First-principles data

Q: What does PBEsol give for Ti2TaGe2Si4 (C222, orthorhombic)?
A: The lowest optical phonon at the zone centre (negative if imaginary) is 112.9 cm⁻¹, the electron-phonon coupling constant λ is 0.241 and the electrons' mean free path at 300 K is 13.88 nm.

Q: What does r2SCAN give for Y3Pd4 (R-3, rhombohedral)?
A: The elastic constant (C11) is 128 GPa, the elastic constant (C12) is 86.7 GPa, the elastic constant (C13) is 78.4 GPa, the elastic constant (C33) is 156 GPa, the elastic constant (C44) is 29.3 GPa and the elastic constant (C14) is 1.9 GPa.

Q: What does PBEsol give for MgRh2Al (P4/mmm, tetragonal)?
A: The density of states within about 0.2 eV of the Fermi level is 0.286 states/eV per atom, the mean Fermi velocity is 7.310 10⁵ m/s, the shear modulus (Hill average) is 94.32 GPa, the Young's modulus (Hill average) is 236.8 GPa, the elastic constant C11 is 292.7 GPa and the elastic constant C12 is 106.9 GPa.

Q: What does HSE06 give for Tl2Ac2HfS6 (C2/m, monoclinic)?
A: The calculated least direct gap is 2.81 eV, the calculated band gap with spin-orbit coupling is 2.25 eV and the calculated least direct gap with spin-orbit coupling is 2.75 eV.

Task: estimate the r2SCAN result for LaGa3Al (I4mm).
Answer: nearest neighbours (Ga–Al) 2.50 Å and nearest neighbours (La–Ga) 3.37 Å

Q: What does r²SCAN+U give for Mn(SO4)F (P-1, triclinic)?
A: The net moment is 0.6 μB/atom.

Q: What does r2SCAN give for WCoP (P2_1/m, monoclinic)?
A: The states at Fermi level with spin-orbit coupling is 0.40 per eV per atom and the cohesive energy with spin-orbit coupling is 5.54 eV/atom.

Task: estimate the r2SCAN result for Sr2MgAu3In4 (P-4m2, tetragonal).
Answer: interband ε2 (3 eV) 8.5 and interband ε2 (5 eV) 4.8

Q: What does r²SCAN+U give for CaCoF4 (Cmmm, orthorhombic)?
A: The Neel temperature is 2.1 K, the mean field temperature is 8.3 K and the Curie Weiss temperature is -9.1 K.

Q: What does HSE06 give for Sr7LaFe8O24 (Pm-3m)?
A: The calculated band gap is 0.0 eV.

Task: estimate the r²SCAN+rVV10 result for BaAgNbSe4 (P2_1/m, monoclinic).
Answer: nearest neighbours (Nb–Se) 2.39 Å, nearest neighbours (Ag–Se) 2.61 Å and nearest neighbours (Ba–Se) 3.26 Å

Measurements on CePO4 (P21/c) find a refractive index of 1.795 (monazite, at 589 nm).
Task: estimate the HSE06 result for monazite CePO4.
Answer: electronic permittivity 3.27, refractive index 1.81, birefringence 0.050, reflectance below the gap 0.083 and electronic polarisability 7.78 Å³ per formula unit